Simulation summary

Formula & Space group & Functional & Energy above the ground-state hull [meV per atom] & Cohesive energy E$_{c}$ [eV atom⁻¹] & Density [g/cm³] \\
\hline
SrGeS2 & Pm & r2SCAN meta-GGA & 68 & 4.26 & 3.96 \\